## AgPdNbO4 (space group Ama2)
r²SCAN results
conventional cell volume (Z = 4): 356.7 Å³
volume per atom: 12.74 Å³

## chalcopyrite copper aluminum selenide
LC-ωPBE results
conventional cell volume: 338.2 Å³
number of formula units Z: 4

## Y2IrI2 (space group P-3m1)
LDA results
conventional cell volume: 145.6 Å³
number of formula units Z: 1

## SmCuS2 (space group P21/c)
r²SCAN results
conventional cell volume: 309.3 Å³
number of atoms in the cell: 16

## Sc5NiZn4 (space group P4/mmm)
r²SCAN results
conventional cell volume: 178.6 Å³
number of atoms in the cell: 10

## silver tetrathiotungstate (space group I-42m)
r2SCAN+rVV10 results
conventional cell volume: 335.3 Å³
number of formula units Z: 2

## NaRhSe2 (space group R3m)
r²SCAN results
conventional cell volume (hexagonal axes): 247.6 Å³
number of formula units Z: 3

## Ni4Cu5Sn3 (space group P3m1)
PET-OMat-S (machine-learned potential) results
conventional cell volume (12 atoms): 163.9 Å³

## Y3Ni2Au (space group P4/mmm)
HSE06 results
conventional cell volume (6 atoms): 123.4 Å³

## AuSbTe (space group C2/c)
PET-OMAD-S (machine-learned potential) results
remark: doubtful: it relaxed to a cell whose proportions differ from the given one's by over 8%
conventional cell volume (24 atoms): 617.6 Å³

## MgCu (space group P4/mmm)
r²SCAN results
conventional cell volume (2 atoms): 30.34 Å³

## ZnGaSbTe (space group Pmn2_1)
r2SCAN+rVV10 results
conventional cell volume: 226.7 Å³
number of atoms in the cell: 8

## GaAl3BAs5 (space group R3m)
HSE06 results
conventional cell volume (hexagonal axes, Z = 3): 633.6 Å³

## LaCuTe (space group P4/nmm)
PET-OMat-S (machine-learned potential) results
conventional cell volume (Z = 2): 165.5 Å³

## cubic barium metastannate (space group Pm-3m)
rigid-ion Morse (force field) results
conventional cell volume: 70.20 Å³
number of formula units Z: 1
volume per atom: 14.04 Å³

## Be2Al2Te5 (space group Imm2)
r²SCAN results
conventional cell volume: 502.6 Å³
number of formula units Z: 2

## Cd5ZnSSe5 (space group Cm)
PBE results
conventional cell volume: 674.0 Å³
number of atoms in the cell: 24

## RbCr3S5 (space group C2/m)
r²SCAN results
conventional cell volume (Z = 4): 706.0 Å³
volume per atom: 19.61 Å³

## Ga6P3AsSb2 (space group P3m1)
PBEsol results
conventional cell volume: 278.8 Å³
number of formula units Z: 1
volume per atom: 23.23 Å³

## CaSc4Ga5 (space group P4/mmm)
PET-OMat-S (machine-learned potential) results
conventional cell volume (Z = 1): 199.7 Å³
volume per atom: 19.97 Å³

## Al3GaTe4 (space group I-42m)
r²SCAN results
conventional cell volume: 455.5 Å³
number of atoms in the cell: 16
volume per atom: 28.47 Å³

## Cu2GaAlTe4 (space group I-4)
r2SCAN+rVV10 results
conventional cell volume: 432.3 Å³
number of atoms in the cell: 16
volume per atom: 27.02 Å³

## W3Co (space group Pm-3n)
SevenNet-0 (machine-learned potential) results
conventional cell volume (8 atoms): 119.6 Å³

## Mn6SSeTe4 (space group P3m1)
r²SCAN results
conventional cell volume: 354.1 Å³
number of atoms in the cell: 12